Computed values

We ran r²SCAN on Be on Si's site next to P on Si's site in 4H-SiC (space group P63mc) and found that its ε(0/-1) − Ev is 0.41 eV.
We ran PBE0 on aluminum replacing hafnium in monoclinic hafnium oxide (remark: the host may rearrange around Al_Hf(+1)) and found that its ε(+1/0) − Ev is 0.86 eV.
We ran r2SCAN with HSE06 band edges on promethium replacing barium in ZnBa2N2 (space group I4/mmm, tetragonal) (remark: further charges may be stable; 4f levels left out) and found that its ε(+1/0) − Ev is 1.26 eV and its Ec − ε(+1/0) is 0.01 eV.
We ran r2SCAN with HSE06 band edges on a dysprosium self-interstitial in DyPS4 (space group I41/acd, tetragonal) (remark: 4f levels left out) and found that its ε(+3/+1) − Ev is 1.81 eV, its Ec − ε(+3/+1) is 1.40 eV, its ε(+1/0) − Ev is 2.98 eV and its Ec − ε(+1/0) is 0.23 eV.
We ran HSE06 on tin replacing bismuth in tetragonal scheelite bismuth vanadate and found that its ε(+1/-1) − Ev is 2.07 eV and its Ec − ε(+1/-1) is 1.22 eV.
We ran HSE06 on a barium monovacancy in BaSi6ON8 (space group Imm2, orthorhombic) and found that its ε(-1/-2) − Ev is 1.28 eV and its Ec − ε(-1/-2) is 4.35 eV.
We ran HSE06 on Ni on Mg's site in MgGeN2 (space group I-42d) and found that its ε(+1/0) − Ev is 0.79 eV, its Ec − ε(+1/0) is 3.17 eV, its ε(0/-1) − Ev is 3.46 eV and its Ec − ε(0/-1) is 0.50 eV.
When Cl on O's site in Ag2CO3 (space group P21/m) (site 2e at 0.97 0.25 0.96) is calculated with HSE06 (remark: further charges may be stable), the ε(+1/0) − Ev is 1.81 eV and the Ec − ε(+1/0) is 0.07 eV.
When F vacancy in RbSbBrF3 (space group P-1) (site 2i at 0.22 0.26 0.7) is calculated with DD-RSH-CAM, the ε(+1/0) − Ev is 3.67 eV, the Ec − ε(+1/0) is 2.82 eV, the ε(0/-1) − Ev is 4.09 eV and the Ec − ε(0/-1) is 2.40 eV.
When beryllium replacing boron in Ba4B2ON4 (space group Cmce, orthorhombic) is calculated with HSE06 (remark: further charges may be stable), the ε(0/-1) − Ev is 0.91 eV and the Ec − ε(0/-1) is 3.09 eV.
When a lithium monovacancy in TlLi5O4 (space group P42/nmc, tetragonal) (crystallographic site 4d, (x, y, z) = (0.25, 0.25, 0.15)) is calculated with HSE06, the ε(+2/+1) − Ev is 0.55 eV, the Ec − ε(+2/+1) is 2.75 eV, the ε(+1/-1) − Ev is 0.82 eV and the Ec − ε(+1/-1) is 2.48 eV.
When chlorine replacing oxygen in calcite-type scandium borate (space group R-3c, rhombohedral) is calculated with r2SCAN with HSE06 band edges (remark: further charges may be stable), the ε(+1/0) − Ev is 5.42 eV and the Ec − ε(+1/0) is 0.88 eV.
When carbon replacing silicon complexed with phosphorus replacing silicon in beta-silicon nitride (space group P63/m, hexagonal) is calculated with PBE0 (remark: C_Si–P_Si(-5) can rearrange into a lower defect; C_Si–P_Si(-5) has rearranged away from the named sites; the host may rearrange around C_Si–P_Si(-5); C_Si–P_Si(-5) may not be converged; some electrons of C_Si–P_Si(-5) may be the host's own), the ε(-3/-5) − Ev is 5.68 eV.
We ran HSE06 on aluminum replacing zinc in zinc metagermanate ilmenite and found that its ε(+1/0) − Ev is 4.40 eV and its Ec − ε(+1/0) is 0.02 eV.
We ran r2SCAN with HSE06 band edges on a scandium-on-magnesium antisite in spinel magnesium scandium selenide and found that its ε(+1/0) − Ev is 2.00 eV and its Ec − ε(+1/0) is 0.03 eV.
When Mg vacancy in Sr2MgSb2 (space group Cmc21) is calculated with r2SCAN+rVV10 with HSE06 band edges, the ε(+1/0) − Ev is 0.03 eV, the Ec − ε(+1/0) is 1.34 eV, the ε(0/-1) − Ev is 0.07 eV, the Ec − ε(0/-1) is 1.30 eV, the ε(-1/-2) − Ev is 0.30 eV and the Ec − ε(-1/-2) is 1.06 eV.